Computed values

Li₃Co₂AgO₆ (space group C2/m) by DFT-PBEsol -> conventional cell volume (Z = 2) 219.7 Å³
Y₂InAs (space group Pmmn) by DFT-r2SCAN -> volume of the conventional unit cell 423.0 Å³, number of atoms in the cell 16
In2SeS (space group P-6m2) by PET-MAD-S 1.6+D3(BJ) (machine-learned potential) -> unit-cell volume 222.1 Å³, number of formula units Z 2
NiMn₃Cr₈S₁₆ (space group R3m) by DFT-r2SCAN -> unit cell volume (hexagonal axes, Z = 3) 1523 Å³
Ru₃AlNi₂ (space group P3m1) by DFT-PBEsol -> cell volume (Z = 1) 75.27 Å³
Ba2BiNbO6 (space group C2/m) by DFT (LDA) -> unit cell volume 301.7 Å³, number of formula units Z 2
FeCoNi (space group P3m1) by DFT-PBE -> unit cell volume 33.51 Å³, number of atoms in the cell 3, volume per atom 11.17 Å³
B2 RuAl (space group Pm-3m) by DFT-r2SCAN -> cell volume V (2 atoms) 26.60 Å³
SrGdAu₂Ga₂ (space group P3̄m1) by DFT-HSE06 -> unit cell volume (6 atoms) 140.2 Å³, volume per atom 23.37 Å³
rhombohedral CuFeO₂ by DFT-PBE -> unit cell volume (hexagonal axes) 139.2 Å³, number of atoms in the cell 12
HfZrGeSiO₈ (space group I4̄) by MACE-MPA-0+D3(BJ) (machine-learned potential) -> conventional cell volume 246.1 Å³, number of atoms in the cell 24
CrCS (space group Pmn2₁) by DFT (LDA) -> unit-cell volume (Z = 2) 63.44 Å³